{"formula": "Ba2PbIrO6", "sg": "C2/m, monoclinic", "xc": "DFT (r2SCAN)", "average spin moment per Ir atom including induced moments [μB]": 2.85}
{"formula": "Ca4Al6PoO12", "sg": "I-43m, cubic", "xc": "DFT (r2SCAN)", "occupation n_3p per Al atom": 0.7, "occupied Al 3p band center relative to the valence band maximum [eV]": -4.15, "occupation n_6p per Po atom": 5.3, "occupied Po 6p band center relative to the valence band maximum [eV]": -0.09, "occupation n_2p per O atom": 5.3, "occupied O 2p band center relative to the valence band maximum [eV]": -3.25}
{"formula": "Hf2Se3S", "sg": "P-3m1, trigonal", "xc": "HSE06 + SOC", "intrinsic electrical conductivity in the a direction divided by the relaxation time at 600 K [×10¹⁸ per Ω m s]": 0.00032, "intrinsic electrical conductivity in the a direction divided by the relaxation time at 900 K [×10¹⁸ per Ω m s]": 0.020, "σcc/τ at zero doping and T = 600 K [×10¹⁸ per Ω m s]": 0.00011, "σcc/τ at zero doping and T = 900 K [×10¹⁸ per Ω m s]": 0.0069}
{"formula": "LaRu2Si2", "sg": "I4/mmm, tetragonal", "xc": "r²SCAN+rVV10", "formation energy per atom [eV per atom]": -0.94}